DFT results

crystal, symmetry, system, method, remark, "mean lattice thermal conductivity at 300 K by the Boltzmann equation in a learned potential, with one element's mass changed [W/(m K)]", "lattice thermal conductivity in its best direction at 300 K by the Boltzmann equation in a learned potential, with one element's mass changed [W/(m K)]", "lattice thermal conductivity in its worst direction at 300 K by the Boltzmann equation in a learned potential, with one element's mass changed [W/(m K)]", "ratio of the best direction's lattice thermal conductivity to the worst's at 300 K by the Boltzmann equation in a learned potential, with one element's mass changed", "mean lattice thermal conductivity with one isotope of each element at 300 K by the Boltzmann equation in a learned potential, with one element's mass changed [W/(m K)]", "lattice thermal conductivity along a at 300 K by the Boltzmann equation in a learned potential, with one element's mass changed [W/(m K)]"
CoPt3O6, "Cmmm, orthorhombic", "temperature: 300, mass of: Co, mass: 100.0", "Boltzmann equation in PET-OMat, on a structure that the potential relaxed and DFT didn't, with Co's mass set to 100", without scattering by spins, 30.64, 41.49, 22.32, 1.86, 30.88, 28.09